Calculated properties

[r²SCAN with spin–orbit coupling] hexagonal Hf6MnSi2 (space group P-62m, hexagonal): magnetization due to electron spin = 0.17 T
[AM05] tetragonal LuAg2 (space group I4/mmm, tetragonal): mean atomic volume = 19.6 Å^3/atom
[r2SCAN meta-GGA] orthorhombic Ni4PtGa (space group Imma, orthorhombic): electronic DOS at the Fermi energy = 0.87 per eV per atom
[r2SCAN meta-GGA] orthorhombic TiW2 (space group Fmmm, orthorhombic): intensity reflection coefficient at 450 nm = 51 %, intensity reflection coefficient at 550 nm = 53 %, intensity reflection coefficient at 633 nm = 57 %, intensity reflection coefficient at 650 nm = 57 %
[r2SCAN meta-GGA] orthorhombic Sc11Ag4Al9 (space group Cmmm, orthorhombic): E_form = -0.40 eV/atom
[GGA-PBEsol] cubic UNi2In (space group Fm-3m, cubic): bulk modulus B = 155 GPa
[HSE06 hybrid DFT] rhombohedral InAl6P6As (space group R3m, rhombohedral), with the lattice vectors of GaAl6P6As: mean NN distance = 2.359 angstrom, ⟨d⟩ from the In site to its 4 NNs = 2.472 angstrom
[r2SCAN meta-GGA] orthorhombic Na2U2S5 (space group Cmce, orthorhombic): maximum local spin magnetic moment μ_spin within a sphere = 1.86 Bohr magnetons
[HISS] trigonal Sc2CuGa3 (space group P3m1, trigonal): density of states within about 0.2 eV of the Fermi energy = 0.154 states/eV per atom
[r²SCAN with spin–orbit coupling] cubic PrP (space group Fm-3m, cubic), negative charge carriers (e⁻) (remark: The undoped crystal's own electrons and holes change the coefficient by 10 μV/K or more up to 10²⁰ per cm³ at 300 K, up to 10²⁰ at 600 K and up to 10²⁰ at 900 K, and the second set's often at heavier doping and lower temperature too. Those values hang on the overlap, and on giving electrons and holes the same relaxation time. r2SCAN can close a real gap. In the DFT code and without spin-orbit coupling, HSE06 gives these bands no gap): thermoelectric power (TEP) at 600 K with doping of 1e+18 per cubic centimetre = -8 uV/K, thermoelectric power (TEP) at 600 K with doping of 1e+19 per cubic centimetre = -9 uV/K, thermoelectric power (TEP) at 600 K with doping of 1e+20 per cubic centimetre = -15 uV/K, thermoelectric power (TEP) at 600 K with doping of 1e+21 per cubic centimetre = -35 uV/K
[r²SCAN+rVV10] hexagonal KV3Sb5 (space group P6/mmm, hexagonal): 3p orbital population per K atom (occupied states) = 6.0, occupied K 3p band centre relative to EF = -15.51 eV, 3d orbital population per V atom (occupied states) = 4.0, occupied V 3d band centre relative to EF = -1.95 eV, 5s orbital population per Sb atom (occupied states) = 1.7, occupied Sb 5s band centre relative to EF = -9.64 eV
[r2SCAN meta-GGA] tetragonal YPt7P2 (space group I4/mmm, tetragonal): modulus of rigidity = 47.1 GPa, elastic modulus (E) = 131 GPa, Poisson coefficient = 0.39, theoretical density = 15.6 g/cc, bulk modulus = 205 GPa, universal anisotropy factor AU = 0.40
[r2SCAN meta-GGA] tetragonal EuGdH4 (space group P4/mmm, tetragonal), 155Gd Mössbauer spectrum: δ(Gd) relative to the SmPd3 source = 0.49 mm/s, eQV_zz(Gd) = 1.16 mm/s, EFG Vzz (Gd) = 2.63 ×10²¹ V/m², η of the EFG at Gd = 0.00
[HSE06 hybrid DFT] tetragonal Hg2GeS4 (space group I-42m, tetragonal): theoretical density = 5.559 g/cc, mean NN distance = 2.317 angstrom, lattice parameter a = 5.940 angstrom, lattice parameter c = 10.19 angstrom, ⟨d⟩ from the S site to its 3 NNs = 2.449 angstrom
[r2SCAN meta-GGA] orthorhombic Pd3Pt2Sb (space group Cmmm, orthorhombic): bulk modulus B = 195 GPa
[r²SCAN+rVV10] monoclinic C3H5KN4O3S (space group P21/c, monoclinic): EFG Vzz (K) = 1.92 ×10²¹ V/m², η of the EFG at K = 0.47, magnitude of the K quadrupole coupling constant = 2.81 MHz, highest-frequency K NQR line = 1.45 MHz, EFG Vzz (S) = -1.03 ×10²¹ V/m², η of the EFG at S = 0.55